| crystal | symmetry | system | functional | remark | result |
|---|---|---|---|---|---|
| Ag2Zn2Ga | P4/mbm | - | DFT (r2SCAN) | - | hyperbolic bandwidth 0.00 eV; mean ε2 over 800–2500 nm (interband only, no Drude term) 71 |
| glassy GeTeSe (atomic ratio Ge:Te:Se = 50:33:17) | - | - | r²SCAN+rVV10 | a learned potential made the glass | density ρ 5.33 g/cc |
| gold scandium oxide (Au₃ScO₆) | P1̄ | hole self-trapping | DFT (r2SCAN) | no self-trapped carrier was found | E_trap 0.00 eV |
| zirconium silver mercury antimonide (Zr₁₅Ag₂Hg₂Sb) | P4₂/m | - | r²SCAN+rVV10 | - | V/N 21.4 Å^3/atom |
| CsTl2ZrBr8 | P2/m | - | r²SCAN+rVV10 | - | Cs-site V_zz 1.83 ×10²¹ V/m²; asymmetry parameter η of the Cs EFG tensor 0.86; Cs NQCC (absolute value) 0.152 MHz; highest-frequency Cs NQR line 0.030 MHz; Tl-site V_zz -9.19 ×10²¹ V/m²; asymmetry parameter η of the Tl EFG tensor 0.52 |
| Zr6NiIn2 | P-62m | - | DFT (PBEsol) | - | wavenumber of the lowest-lying optical phonon at the Brillouin zone centre (negative if imaginary) 69.20 cm⁻¹ |
| cubic LaAlO₃(110) on SiC₂N₄(110) | - | - | r²SCAN+rVV10 with HSE06 band edges | - | VBO (LaAlO₃ − SiC₂N₄) -0.111 eV; CBO (LaAlO₃ − SiC₂N₄) -0.805 eV |
| hafnium cobalt rhodium arsenide (Hf₂CoRhAs₂) | Pm | - | DFT (r2SCAN) | - | calculated minimum vertical band gap in the presence of SOC 1.20 eV |
| Ca122 | I4/mmm | - | DFT (r2SCAN) | - | Ca RMS displacement per axis at 0 K 0.060 Å; Fe RMS displacement per axis at 0 K 0.046 Å; As RMS displacement per axis at 0 K 0.044 Å |
| barium antimonide (Ba₂Sb) | I4/mmm | - | r²SCAN+rVV10 | - | Ba RMS displacement per axis at 298 K 0.140 Å; Sb RMS displacement per axis at 298 K 0.117 Å |
| C₁₉H₁₄Cl₃N₂ORh | P1̄ | - | r²SCAN+rVV10 | - | per-atom electron population of the occupied C(2p) states 2.7; centre of gravity of the occupied C 2p states with respect to the top of the valence band -5.13 eV; per-atom electron population of the occupied O(2p) states 4.4; centre of gravity of the occupied O 2p states with respect to the top of the valence band -6.31 eV; per-atom electron population of the occupied Cl(3p) states 5.3; centre of gravity of the occupied Cl 3p states with respect to the top of the valence band -2.68 eV |
| Sr3CoON2 | P4/mmm | at 300 K | DFT (r2SCAN) | - | 50% thermal conductivity accumulation frequency 73 cm⁻¹; 90% thermal conductivity accumulation frequency 160 cm⁻¹ |